Calculated properties

- La3B2N5 in P21/c: r2SCAN La 5d orbital occupancy per atom 1.4, La 5d-band center vs. VBM (occupied states) -2.49 eV, La 4f orbital occupancy per atom 0.2, La 4f-band center vs. VBM (occupied states) -1.60 eV, B 2p orbital occupancy per atom 1.2, B 2p-band center vs. VBM (occupied states) -4.51 eV
- orthorhombic PdLaGe2 in Cmcm: r2SCAN+SOC near-Fermi-level density of states (DOS, window half-width ≈ 0.4 eV) 0.393 states/eV per atom
- rhombohedral Np3CeCs2O12 in R-3m: r2SCAN energy separation to the next valence band of the same spin 0.00 eV, depth of the opposite-spin valence-band top below the VBM 0.04 eV
- tetragonal ThGeO4 in I41/amd, (100) facet, outermost layer O, subsurface ThGeO2: r2SCAN E_surf 0.87 J/m²